Simulation summary

| compound | space group | case | method | remark | result |
|---|---|---|---|---|---|
| Mg3FeO4 | C2/m | - | r2SCAN+U shifted to the HSE06 gap | - | refractive index at 589 nm (at 40° from c) 1.84; refractive index at 589 nm (along b) 1.84; refractive index at 589 nm (at 41° from a) 1.86 |
| KLi₂SbS₄ | I4̄2m | - | r2SCAN+rVV10 | - | shear modulus 16 GPa; Young's modulus 41 GPa |
| Ta₃W₂Mo₂ | P1̄ | (100) surface, 8.1 Å thick film | vdW-DF-cx | doubtful: it includes the strain energy of another functional's geometry | surface energy 3.53 J/m2 |
| CsCeTe₄ | P4/nbm | 300 K | r2SCAN+rVV10 | - | lattice thermal conductivity within one 100 nm grain (a) 0.87 W/(m K); lattice thermal conductivity within one 100 nm grain (b) 0.87 W/(m K); lattice thermal conductivity within one 100 nm grain (c) 0.44 W/(m K) |
| HfTi₃O₈ | P1̄ | - | DFT-r2SCAN | - | band gap's slope at 300 K (by vibrations at a fixed lattice) -0.88 meV/K; band gap's zero point shift (by vibrations at a fixed lattice) -626 meV; band gap's shift at 300 K (by vibrations at a fixed lattice) -786 meV |
| Ba₂Zn₄In₃Al | P4̄m2 | - | DFT-r2SCAN | - | electrons per atom (filled shells, In 5p) 3.1; band centre from the Fermi level (filled shells, In 5p) -2.09 eV; electrons per atom (filled shells, Al 3p) 2.7; band centre from the Fermi level (filled shells, Al 3p) -2.35 eV |
| In₂Ga₃Sb₃As₂ | R3m | - | DFT-r2SCAN | - | lowest optical phonon at the zone centre (negative if imaginary) 31.57 cm⁻¹ |
| Ac₅Bi₂O₁₀Cl | C2/m | - | DFT-r2SCAN | - | nearest neighbours (Bi–O) 2.08 Å; nearest neighbours (Ac–O) 2.45 Å; nearest neighbours (Bi–Cl) 3.19 Å |
| YSe₂ | Immm | - | r2SCAN+rVV10 | - | density 5.39 g/cm³; energy above competing phases 41 meV/atom; cohesive energy 5.06 eV/atom |
| BiCm₃O₃ | C2/m | - | DFT-r2SCAN | - | field gradient Vzz (Bi) -8.20 ×10²¹ V/m²; field gradient's asymmetry (Bi) 0.90; quadrupole coupling size (Bi) 83.7 MHz; highest NQR line (Bi) 13.0 MHz |
| CoInTaSe3 | P21/m | - | DFT-r2SCAN | - | plasma frequency 1.09 eV; rms Fermi velocity 2.39 ×10⁵ m/s; resistivity times mean free path 106 ×10⁻¹⁶ Ω m²; lowest plasma frequency 0.63 eV; highest plasma frequency 1.56 eV; resistivity times mean free path along best axis 57.0 ×10⁻¹⁶ Ω m² |
| technetium(0001) on top of tantalum pentoxide (100) | - | - | r2SCAN+rVV10 | - | shortest distance across 2.11 Å; interface dipole -0.04 eV |
| Ag2CuO(SeO3) | P-1 | - | r2SCAN+rVV10 | - | energy of formation -0.55 eV/atom |
| NaTl₂GaBr₄ | P2/m | - | DFT-HSE06 | - | computed band gap 2.20 eV |
| PtRh | Pmmn | - | rMS-RPBEl | - | volume 14.3 Å³/atom |
| Fe₃CrV₄O₁₆ | C2 | - | r2SCAN+U | - | lowest optical vibration at Γ 73 cm⁻¹ |